[diffusion Monte Carlo on cohesion (with LDA's fixed nodes, against r²SCAN+rVV10)] Na1 P1 S4 Sr1 (No. 11): correction by diffusion Monte Carlo to the cohesive energy = -0.20 eV per atom
[diffusion Monte Carlo on cohesion (with LDA's fixed nodes, against r²SCAN+rVV10)] H5 I1 O6 (No. 14): correction by diffusion Monte Carlo to the cohesive energy = -0.18 eV per atom
[diffusion Monte Carlo on cohesion (with LDA's fixed nodes, against r²SCAN)] Mg3 O6 Te1 (No. 148): correction by diffusion Monte Carlo to the cohesive energy = -0.20 eV per atom
[diffusion Monte Carlo on cohesion (with LDA's fixed nodes, against r²SCAN+rVV10)] T2-MgAl₂C₂ (No. 164): correction by diffusion Monte Carlo to the cohesive energy = -0.22 eV per atom
[diffusion Monte Carlo on cohesion (with LDA's fixed nodes, against r²SCAN)] Br3 C1 Cs4 N1 (No. 160): correction by diffusion Monte Carlo to the cohesive energy = 0.13 eV per atom